Calculated properties

BLYP predicts that MgTaAg6 [P4/mmm] (keeping the MgTaPd6 lattice) has a density of states within about 0.2 eV of the Fermi level of 0.684 states/eV per atom. rVV10 gives VSnS2Se2 [P-3m1] (+2% (0001) biaxial strain, out-of-plane dimension fixed) a density of states within about 0.2 eV of the Fermi level of 0.405 states/eV per atom, a spin polarisation near the Fermi level of 79.92 %, a largest spin moment on one atom of 1.269 μB, an energy relative to the unstrained cell of 7.924 meV/atom and a mean in-plane stress, positive in tension of 2.599 GPa. r2SCAN gives ScHfZr6 [P-6m2] a density of states within about 0.2 eV of the Fermi level of 0.664 states/eV per atom. LDA predicts that IrCu5 [R32] ((10-10) biaxial strain, ε = -0.75%) has a density of states within about 0.2 eV of the Fermi level of 0.454 states/eV per atom. HSE06 predicts that Cu4ZnAl [C2/m] has a density of states within about 0.2 eV of the Fermi level of 0.215 states/eV per atom. OFR2 gives Zr2CO [R-3m] (uniaxial [0001] strain of +1%, laterally clamped) a density of states within about 0.2 eV of the Fermi level of 0.304 states/eV per atom, a mean Fermi velocity of 6.496 10⁵ m/s, an energy relative to the unstrained cell of 0.994 meV/atom and a uniaxial stress, positive in tension of 3.162 GPa. OFR2 gives ScHfP2 [P4/mmm] a density of states within about 0.2 eV of the Fermi level of 0.316 states/eV per atom and a mean Fermi velocity of 7.595 10⁵ m/s. WC predicts that Pd2InSn [P4/mmm] (keeping the Pd2InAl lattice) has a density of states within about 0.2 eV of the Fermi level of 0.297 states/eV per atom. LDA predicts that the (001) Ru5Pt4 surface [I4/mmm] (3.8 Å thin film) has a density of states within about 0.2 eV of the Fermi level of 1.243 states/eV per atom. r²SCAN+SOC gives Zr4PdAu [P4/mmm] a density of states within about 0.2 eV of the Fermi level of 0.553 states/eV per atom. r²SCAN+SOC gives merenskyite (PdTe2) ((10-10) biaxial strain, ε = -1.5%) a density of states within about 0.2 eV of the Fermi level of 0.481 states/eV per atom, a mean Fermi velocity of 6.065 10⁵ m/s, an energy relative to the unstrained cell of 3.024 meV/atom and a mean in-plane stress, positive in tension of -1.279 GPa. PBEsol+SOC predicts that CaLi2InS4 [I-42m] has a density of states within about 0.2 eV of the Fermi level of 0.851 states/eV per atom. r²SCAN+D3(BJ) gives ZrPt2S2Se4 [P3m1] a density of states within about 0.2 eV of the Fermi level of 0.109 states/eV per atom. rev-vdW-DF2 predicts that Mo2SnS3Se3 [P3m1] has a density of states within about 0.2 eV of the Fermi level of 0.332 states/eV per atom. TPSS predicts that Ni2Ga2Al [P-3m1] (+1% (0001) biaxial strain, out-of-plane dimension fixed) has a density of states within about 0.2 eV of the Fermi level of 0.283 states/eV per atom. HSE06 predicts that Mo3Co3Al2 [R32] (under 4 GPa pressure) has a density of states within about 0.2 eV of the Fermi level of 0.614 states/eV per atom. PBEsol gives Co5Ga4Al [P4/mmm] a density of states within about 0.2 eV of the Fermi level of 0.618 states/eV per atom, a shear modulus (Hill average) of 85.27 GPa, a Young's modulus (Hill average) of 224.0 GPa, an elastic constant C11 of 259.7 GPa, an elastic constant C12 of 172.5 GPa and an elastic constant C13 of 167.8 GPa. optPBE-vdW gives Ru2NiAl [P4/mmm] a density of states within about 0.2 eV of the Fermi level of 0.923 states/eV per atom, a mean Fermi velocity of 3.509 10⁵ m/s, a shear modulus (Hill average) of 107.1 GPa, a Young's modulus (Hill average) of 276.3 GPa, an elastic constant C11 of 401.8 GPa and an elastic constant C12 of 76.63 GPa. LDA predicts that NbRu5Al4 [P4/mmm] has a density of states within about 0.2 eV of the Fermi level of 0.613 states/eV per atom. optB86b-vdW predicts that PdCu4Sb [F-43m] (+3.38% shear strain between [001] and [110]) has a density of states within about 0.2 eV of the Fermi level of 0.407 states/eV per atom, an energy relative to the unstrained cell of 1.967 meV/atom and a shear stress of 1.379 GPa. LDA predicts that trigonal BaSi2 [P-3m1] (+1.5% (11-20) biaxial strain, out-of-plane dimension fixed) has a density of states within about 0.2 eV of the Fermi level of 0.318 states/eV per atom and a mean Fermi velocity of 5.540 10⁵ m/s. r²SCAN+D3(BJ)-ATM gives AuAg3 [I4/mmm] (-3% (001) biaxial strain, out-of-plane dimension fixed) a density of states within about 0.2 eV of the Fermi level of 0.238 states/eV per atom, a mean Fermi velocity of 13.83 10⁵ m/s, an energy relative to the unstrained cell of 27.87 meV/atom and a mean in-plane stress, positive in tension of -9.452 GPa. vdW-DF3-opt2 predicts that Co2AsTe2 [P63/mmc] has a density of states within about 0.2 eV of the Fermi level of 0.516 states/eV per atom. PBEsol predicts that LaTiPd2 [P4/mmm] has a density of states within about 0.2 eV of the Fermi level of 0.896 states/eV per atom, a mean Fermi velocity of 3.715 10⁵ m/s, a Drude plasma energy (mean over directions) of 4.822 eV, a Drude plasma energy (in the basal plane) of 5.327 eV, a Drude plasma energy (along c) of 3.604 eV and a resistivity times mean free path, ρλ (mean over directions) of 10.22 10⁻¹⁶ Ω m². r²SCAN+rVV10 predicts that VB2 [R-3m] has a density of states within about 0.2 eV of the Fermi level of 0.483 states/eV per atom and a mean Fermi velocity of 4.351 10⁵ m/s. r2SCAN predicts that the (110) Mg3Au2In surface [Pmc21] (11.9 Å thin film) (remark: doubtful) has a density of states within about 0.2 eV of the Fermi level of 0.333 states/eV per atom. vdW-DF2 gives Sc2ZnSb4 [P-4m2] ((001) biaxial strain, ε = +0.8%) (remark: doubtful: the k-mesh, or the interpolation on it, may be too coarse) a density of states within about 0.2 eV of the Fermi level of 0.414 states/eV per atom. r²SCAN+rVV10 predicts that Ge3S2Te4 [P3m1] (under 4 GPa pressure) has a density of states within about 0.2 eV of the Fermi level of 0.542 states/eV per atom. BEEF-vdW gives Ru2Ge [P63/mmc] (keeping the Co2Ge lattice) a density of states within about 0.2 eV of the Fermi level of 1.136 states/eV per atom. PBEsol gives a film with its surfaces parallel to the (010) planes of V3WRu2 (parent-cubic {110} orientation, thickness of about 13 Å, with replacement of the outermost ruthenium by iron) a density of states within about 0.2 eV of the Fermi level of 0.763 states/eV per atom and a spin polarisation near the Fermi level of -3.72 %. HSE06 gives CeRu2BP [Cmcm] a density of states within about 0.2 eV of the Fermi level of 0.420 states/eV per atom. rev-vdW-DF2 gives VZrS2Se2 [P-3m1] (under 3 GPa pressure) (remark: doubtful: the average over energy may be far from the value at the Fermi level itself, and can even change the other way) a density of states within about 0.2 eV of the Fermi level of 0.377 states/eV per atom and a spin polarisation near the Fermi level of 24.82 %.